Simulation summary

When Cu2Al3 [P-3m1] is calculated with HSEsol, the N(E) within ~0.4 eV of E_F is 0.207 states/eV per atom. When tetragonal triuranium silicide is calculated with HSE12, the N(E) within ~0.4 eV of E_F is 0.850 states/eV per atom.